formula & symmetry & functional & remark & result \\
\hline
orthorhombic nickel diselenide & - & r2SCAN & - & unit cell volume (6 atoms) 112.0 Å³; volume per atom 18.67 Å³ \\
BaZrN₂ & I-42d, no. 122 & r2SCAN & - & unit cell volume (16 atoms) 310.9 Å³; volume per atom 19.43 Å³ \\
CuPtCrO₄ & P4₁22, no. 91 & r²SCAN+U & - & unit cell volume 308.3 Å³; number of formula units Z 4 \\
HfV2Ga4 & I4/mmm & r2SCAN & - & unit cell volume 214.6 Å³; number of atoms in the cell 14; volume per atom 15.33 Å³ \\
Zr₂HCl₆ & Amm2, no. 38 & optB86b-vdW & - & unit cell volume (Z = 2) 435.2 Å³ \\
Y₃InPN₃ & P4/mmm, no. 123 & PBEsol & - & unit cell volume 128.6 Å³; number of formula units Z 1 \\
zinc silicate-III & - & r²SCAN+rVV10 & - & unit cell volume 341.6 Å³; number of atoms in the cell 28; volume per atom 12.20 Å³ \\
10H-silicon carbide & P3m1, no. 156 & HSEsol & - & unit cell volume 203.5 Å³; number of formula units Z 10; volume per atom 10.18 Å³ \\
Sc₂CuGa₈ & P4/mmm, no. 123 & BEEF-vdW & - & unit cell volume 195.1 Å³; number of atoms in the cell 11; volume per atom 17.74 Å³ \\
Sn₃Ge₃P₅N₃ & P-6, no. 174 & MACE-MPA-0 (machine-learned potential) & doubtful: it relaxed to a cell whose proportions differ from the given one's by over 8% & unit cell volume 284.0 Å³; number of formula units Z 1 \\
TiMo3 & Fm-3m & PBEsol & - & unit cell volume 243.6 Å³; number of atoms in the cell 16; volume per atom 15.22 Å³ \\
GdAlO3 perovskite & Pnma & PBE & - & unit cell volume 213.0 Å³; number of formula units Z 4 \\